r2SCAN meta-GGA predicts that TaRh2Zn in I4/mmm has a volume of 14.6 Å3/atom.
PBE0 gives lutetium borate in P63/m an enthalpy of formation of -3.16 eV per atom.
r2SCAN+U gives MnFeGaO4 in Imma a rigidity modulus of 77 GPa and a Young modulus of 203 GPa.
HSE06 hybrid DFT predicts that Se on As's site next to Si on Ga's site in zinc-blende GaAs in F-43m has a net spin moment at charge +2 of 0 Bohr magnetons and a net spin moment at charge 0 of 0 Bohr magnetons.
HSE06 + SOC gives electrons in BaCaMgP2 in Cmc21 a S at carrier concentration 1e+18 cm⁻³ and T = 600 K of -490 μV/K, a S at carrier concentration 1e+19 cm⁻³ and T = 600 K of -295 μV/K, a S at carrier concentration 1e+20 cm⁻³ and T = 600 K of -128 μV/K and a S at carrier concentration 1e+21 cm⁻³ and T = 600 K of -59 μV/K.
HSE06 hybrid DFT predicts that mercury(II) hydroxide nitrate in P21/c has a calculated energy gap of 3.78 eV.
r2SCAN meta-GGA predicts that the (100) surface of AgAuSe4 in P21/m has a specific surface energy of 0.18 J/m2.
r2SCAN+U gives a random alloy of Sr3V0.75Ti1.25O7 in I4/mmm a heat of mixing of -3.7 meV per atom, an interaction parameter Ω of -0.095 eV per shared site, a mass density of 5.11 g/cm³ and an excess volume relative to Vegard's law of 0.0 %.